Calculated properties

- Eu2ZnGe2OS6 (space group P-421m, #113): rev-vdW-DF2 spin contribution to the Eu magnetic moment 6.69 Bohr magnetons